Compound  Symmetry  Theory  Remark  Result
Al1 Co1 Ni1  P3m1, no. 156  GGA-PBEsol  doubtful; another spin order may be lower  magnetic moment 1.15 μB/formula unit
Cu2 S5 Sr2 U1  C2/m, no. 12  r²SCAN  -  total spin moment 2.0 μB per formula unit
As4 Na1 Pd6  P-6m2, no. 187  r²SCAN  -  net moment per formula unit 0.00 μB
BaFeO2F  Imma  r²SCAN  -  total magnetic moment 0.00 μB per formula unit